DFT results

Calculations on RuCo3Cu2 (Pmmm) with MACE-MPA-0 (machine-learned potential) yield a cell volume V (Z = 1) of 71.15 Å³ and a volume per atom of 11.86 Å³.
With r²SCAN, we obtain for Ca2CdWO6 (P2_1/c) a cell volume of 252.8 Å³ and a number of formula units Z of 2.
Calculations on Na2AgF3 (Immm) with PBEsol yield a unit cell volume of 159.1 Å³ and a number of formula units Z of 2.
Calculations on Pb3GeO (Imma) with BEEF-vdW yield a unit-cell volume of 514.7 Å³, a number of atoms in the cell of 20 and a volume per atom of 25.73 Å³.
Calculations on Na2InO2F (P6_3/mmc) with r²SCAN yield a unit cell volume of 148.4 Å³ and a number of formula units Z of 2.
With rVV10, we obtain for AgSb2Br12 (P-1) a cell volume V (Z = 1) of 460.7 Å³.
With r²SCAN+D4, we obtain for C2N2Te (Cmce) a unit cell volume (40 atoms) of 880.1 Å³.
Calculations on Ca2Pb3O8 (C2/m) with r²SCAN yield a unit cell volume of 396.7 Å³ and a number of formula units Z of 2.
Calculations on K4PaTa3O12 (Im-3m) with r²SCAN yield a conventional cell volume (40 atoms) of 545.6 Å³.
With LDA, we obtain for Ni4AuCuSn2 (Amm2) (remark: doubtful: it relaxed to a cell whose proportions differ from the given one's by over 8%) a cell volume V (Z = 2) of 213.7 Å³.
Calculations on GaAlTe3 (Cmc21) with r²SCAN+D3(BJ) yield a volume of the conventional unit cell (Z = 4) of 585.2 Å³ and a volume per atom of 29.26 Å³.
With r²SCAN+U, we obtain for LiMnI3 (R-3) a unit cell volume (hexagonal axes) of 960.6 Å³ and a number of formula units Z of 6.
With r²SCAN, we obtain for Sr3MgGeP4 (P2_12_12_1) a unit-cell volume of 912.2 Å³ and a number of atoms in the cell of 36.
With LDA, we obtain for BaTaNbF6 (P312) a cell volume of 127.1 Å³, a number of atoms in the cell of 9 and a volume per atom of 14.13 Å³.
Calculations on HfMo2 (Fd-3m) with PET-OMat-S (machine-learned potential) yield a volume of the conventional unit cell of 433.3 Å³, a number of formula units Z of 8 and a volume per atom of 18.05 Å³.
With r²SCAN, we obtain for In3PAs2 (C222) a unit-cell volume of 661.0 Å³, a number of formula units Z of 4 and a volume per atom of 27.54 Å³.